According to r2SCAN+rVV10 with HSE06 band edges, Bi2Te2Se on BiBrTe (remark: this method failed a lab check: barrier for holes) has a hole barrier from the lower sheet into the upper of -0.284 eV.
According to r2SCAN+rVV10 with HSE06 band edges, 1L-WSi2N4/1L-Mo0.25W0.75Se2 (remark: this method failed a lab check: barrier for holes) has a hole barrier from the lower sheet into the upper of 0.375 eV.
At the r2SCAN+rVV10 with HSE06 band edges level, 1L-CaI2/1L-PtSSe (remark: this method failed a lab check: barrier for holes) shows a hole barrier from the lower sheet into the upper of 1.10 eV.
According to r2SCAN+rVV10 with HSE06 band edges, 1L-phosphorene/1L-SiH (remark: this method failed a lab check: barrier for holes) has a hole barrier from the lower sheet into the upper of -0.138 eV.
At the r2SCAN+rVV10 with HSE06 band edges level, 1L-PtSeS/1L-HfSeS (remark: this method failed a lab check: barrier for holes) shows a hole barrier from the lower sheet into the upper of 0.571 eV.
At the r2SCAN+rVV10 with HSE06 band edges level, 1L-PbI2/1L-In2Se3-down (remark: this method failed a lab check: barrier for holes) shows a hole barrier from the lower sheet into the upper of 1.312 eV.
According to r2SCAN+rVV10 with HSE06 band edges, PtTe2 on MoSe2 (remark: this method failed a lab check: barrier for holes) has a hole barrier from the lower sheet into the upper of -0.990 eV.
According to r2SCAN+rVV10 with HSE06 band edges, 1L-InSe/1L-WSeS (remark: this method failed a lab check: barrier for holes) has a hole barrier from the lower sheet into the upper of 0.541 eV.
At the r2SCAN+rVV10 with HSE06 band edges level, MgCl2 on HfS3 (remark: this method failed a lab check: barrier for holes) shows a hole barrier from the lower sheet into the upper of 2.63 eV.
According to r2SCAN+rVV10 with HSE06 band edges, WSe2 on MoSe2 (remark: this method failed a lab check: barrier for holes) has a hole barrier from the lower sheet into the upper of -0.351 eV.
At the r2SCAN+rVV10 with HSE06 band edges level, Mo0.5W0.5Te2 on ZrNCl (remark: this method failed a lab check: barrier for holes) shows a hole barrier from the lower sheet into the upper of -2.55 eV.
According to r2SCAN+rVV10 with HSE06 band edges, 1L-Mo0.25W0.75Se2/1L-WTe2 (remark: this method failed a lab check: barrier for holes) has a hole barrier from the lower sheet into the upper of 0.610 eV.